DFT results

crystal; space group; system; theory; remark; result
BaSi(PO4)2; C2/m, No. 12; O vacancy (V_{O}), 4i site at (0.32, 0, 0.88); DD-RSH-CAM; further charges may be stable; "transition level above valence band (+2/0) 4.65 eV; transition level below conduction band (+2/0) 5.25 eV; transition level above valence band (0/-2) 8.71 eV; transition level below conduction band (0/-2) 1.19 eV"
Y11Ir5O28; P1, No. 1; -; r²SCAN; -; volume 12.7 Å³ per atom
YAgSSe; Cmm2, No. 35; -; TASK; -; theoretical band gap 1.91 eV
ordered MgTe0.5Se0.5; R3m, No. 160; -; r2SCAN+rVV10; -; "bulk over shear modulus 2.90; longitudinal sound speed 4.21 km/s; transverse sound speed 2.05 km/s; mean sound speed 2.30 km/s; Debye temperature 221 K; minimum lattice thermal conductivity 0.48 W/(m K)"
RbAg4Cu3F12; Im-3; -; r2SCAN+U; -; "electrons per atom (filled shells, F 2p) 5.7; band centre from the Fermi level (filled shells, F 2p) -4.29 eV"
HfMnCo2; P4/mmm; -; r²SCAN; -; "sizes of spin moments (with spin-orbit coupling, Hf) 0.31 μB; sizes of spin moments (with spin-orbit coupling, Mn) 3.51 μB; sizes of spin moments (with spin-orbit coupling, Co) 1.22 μB; net spin moment (with spin-orbit coupling) 5.11 μB per formula unit"
non-crystalline B0.69Al0.31O1.5; -; -; r2SCAN+rVV10; a learned potential made the glass; "density 2.208 g/cm³; Young's modulus 46.002 GPa; mean coordination of the cations 3.467; mean bond length 1.537 Å; formation energy -2.706 eV/atom"
CoCrGeO6; P42nm, No. 102; -; r2SCAN+U; -; "bulk over shear modulus 2.00; longitudinal sound speed 8.63 km/s; transverse sound speed 4.73 km/s; mean sound speed 5.27 km/s; Debye temperature 752 K; minimum lattice thermal conductivity 2.3 W/(m K)"
Ba2SrCu3O6; C2/m, No. 12; -; r2SCAN+D3(BJ)-ATM; -; formation energy -1.86 eV per atom
Ti3SnO; Cmcm, No. 63; (130) face; r²SCAN; -; work function 3.93 eV
iron trigallide; P42/mnm, No. 136; -; PBEsol+DMFT at 600 K with a fixed double counting; -; magnetic ions' share of the states at the poorer edge of the gap by DMFT, taken as 0 if there is no gap or a wide band sets it 0.00 %
NiIrZn; I4mm, No. 107; -; r²SCAN; -; resistivity times mean free path along worst axis 41.3 ×10⁻¹⁶ Ω m²
4H-SiC; P63mc; B on C's site next to interstitial H; HSE; -; "metastable transition level above valence band (-1/-2) 2.30 eV; metastable transition level below conduction band (-1/-2) 0.85 eV"
Sc4Ru3Ir; I4/mmm, No. 139; -; r²SCAN; -; "shear modulus 66.8 GPa; Young's modulus 176 GPa; Poisson ratio 0.32; density 8.59 g/cm³; hydrostatic bulk modulus 159 GPa; universal anisotropy index 0.34"
Kurrol's salt (sodium metaphosphate); P21/c, No. 14; -; Meep, on r2SCAN with the gap of HSE06; -; "wire-grid extinction ratio at 193 nm 0.1 dB; wire-grid transmittance at 193 nm 97 %"
Cs2NbF6; P-3m1, No. 164; -; r²SCAN; -; "Neel temperature 1.1 K; mean field temperature 3.5 K; Curie Weiss temperature -3.1 K; magnon bandwidth 1.9 meV; fastest magnon speed 1.3 km/s; slowest magnon speed 0.28 km/s"